compound  symmetry  method  result
Co2Si2Y  I4/mmm, #139  r2SCAN meta-GGA  mean on-site interatomic force constant (IFC) for Y 135 N/m; mean on-site interatomic force constant (IFC) for Co 222 N/m; mean on-site interatomic force constant (IFC) for Si 211 N/m
AgAlP2S6  C2, #5  r2SCAN+rVV10  mean on-site interatomic force constant (IFC) for Ag 28 N/m; mean on-site interatomic force constant (IFC) for Al 116 N/m; mean on-site interatomic force constant (IFC) for P 371 N/m; mean on-site interatomic force constant (IFC) for S 154 N/m
AgF6MgRh  P-31c, #163  r2SCAN meta-GGA  mean on-site interatomic force constant (IFC) for Ag 57 N/m; mean on-site interatomic force constant (IFC) for Mg 182 N/m; mean on-site interatomic force constant (IFC) for Rh 594 N/m; mean on-site interatomic force constant (IFC) for F 135 N/m
Nb2SnC MAX phase  P63/mmc  r2SCAN meta-GGA  mean on-site interatomic force constant (IFC) for Nb 229 N/m; mean on-site interatomic force constant (IFC) for Sn 123 N/m; mean on-site interatomic force constant (IFC) for C 221 N/m